Computed values

* Al1 N3 Sc1 Y1 (space group C2/c): PBE unit cell volume (Z = 4) 282.4 Å³
* Ag1 Mo3 (space group Pm3̄n): r²SCAN unit cell volume (Z = 2) 126.8 Å³